Simulation summary

rhombohedral NbLuC₂ (R-3m) by the Boltzmann equation for a metal (on r²SCAN's electron-phonon coupling, with PBEsol's spin-orbit correction) → conduction-electron mean free path at 300 K calculated with r2SCAN plus any correction for spin-orbit interaction 10.1 nm, resistivity due to phonon scattering at 300 K, calculated with the r2SCAN functional and any correction for spin-orbit interaction 36.56 μΩ-cm, ρ(300 K) for 8 nm × 8 nm wire (r2SCAN, SOC-corrected where applicable) 72.0 μΩ-cm, electron Drude lifetime τD at T = 300 K from r2SCAN, with spin–orbit correction if any 14.5 fs, resistivity anisotropy ρ_max/ρ_min (r2SCAN, with any spin-orbit correction) 1.25, r2SCAN electron-phonon resistivity at 300 K in the lowest-resistivity direction, including any SOC correction 31.71 μΩ-cm
Hf4GaGe (I422) by the Boltzmann equation for a metal (on r²SCAN's electron-phonon coupling, with PBEsol's spin-orbit correction) → conduction-electron mean free path at 300 K calculated with r2SCAN plus any correction for spin-orbit interaction 5.5 nm, resistivity due to phonon scattering at 300 K, calculated with the r2SCAN functional and any correction for spin-orbit interaction 31.84 μΩ-cm, ρ(300 K) for 8 nm × 8 nm wire (r2SCAN, SOC-corrected where applicable) 28.1 μΩ-cm, electron Drude lifetime τD at T = 300 K from r2SCAN, with spin–orbit correction if any 12.3 fs, maximum-to-minimum directional resistivity ratio 2.24, phonon-limited electrical resistivity at 300 K in the lowest-resistivity direction 20.07 μΩ-cm
hexagonal RhTc (P-6m2) by phonons alone in r²SCAN, at 300 K → conduction-electron mean free path at 300 K calculated with r2SCAN plus any correction for spin-orbit interaction 6.3 nm, resistivity due to phonon scattering at 300 K, calculated with the r2SCAN functional and any correction for spin-orbit interaction 9.84 μΩ-cm
rhombohedral MgSc₄B₄ON₂ (R3m) by phonons alone in r²SCAN, at 300 K → conduction-electron mean free path at 300 K calculated with r2SCAN plus any correction for spin-orbit interaction 5.4 nm, resistivity due to phonon scattering at 300 K, calculated with the r2SCAN functional and any correction for spin-orbit interaction 57.64 μΩ-cm